SrMg6Ga2 (P4/mmm) / SCAN / unit cell volume (Z = 1): 210.5 Å³
ScNi₂Sb (P6₃/mmc, hexagonal) / PET-OMat-S (machine-learned potential) / volume of the conventional unit cell: 127.7 Å³ / number of atoms in the cell: 8
SnVO₄ (Cmmm, orthorhombic) / r2SCAN+U / unit cell volume: 131.3 Å³ / number of formula units Z: 2
C₁₇H₂₃Cl₂N₃O₂Zn (P1, triclinic) / r2SCAN+rVV10 / cell volume: 453.1 Å³ / number of formula units Z: 1 / volume per atom: 9.440 Å³
Ag₂CS₃ (Cmc2₁, orthorhombic) / r2SCAN meta-GGA / volume of the conventional unit cell: 469.2 Å³ / number of formula units Z: 4
BaPdGe (P2₁3, cubic) / r2SCAN+SOC / cell volume V (Z = 4): 315.2 Å³ / volume per atom: 26.27 Å³
NaBO₂ (R3̄c, rhombohedral) / r2SCAN meta-GGA / conventional cell volume (hexagonal axes, Z = 18): 773.3 Å³
TeO₂ (Pmc2₁, orthorhombic) / r2SCAN+rVV10 / cell volume V: 179.0 Å³ / number of formula units Z: 4
EuLaPt₂Zn₂ (P3̄m1, trigonal) / DFT (PBEsol) / volume of the conventional unit cell: 126.7 Å³ / number of atoms in the cell: 6
KEuCr4As4 (P4/mmm) / PBE+U / volume of the conventional unit cell (Z = 1): 215.7 Å³
Ru (Fm-3m) / AM05 / unit cell volume: 53.16 Å³ / number of atoms in the cell: 4
TiVC₂ (P4/mmm, tetragonal) / DFT (PBEsol) / volume of the unit cell (4 atoms): 37.33 Å³ / volume per atom: 9.333 Å³
HfFeCo₄ (F4̄3m, cubic) / r2SCAN meta-GGA / volume of the conventional unit cell (24 atoms): 301.9 Å³
Sr₂NH (R3m, rhombohedral) / r2SCAN meta-GGA / unit cell volume (hexagonal axes): 240.3 Å³ / number of atoms in the cell: 12
HfSeH₂ (R3̄m, rhombohedral) / optB88-vdW / unit-cell volume (hexagonal axes): 305.9 Å³ / number of atoms in the cell: 24
Lu₂UO₆ (Immm, orthorhombic) / r2SCAN meta-GGA / unit cell volume (Z = 2): 216.5 Å³ / volume per atom: 12.03 Å³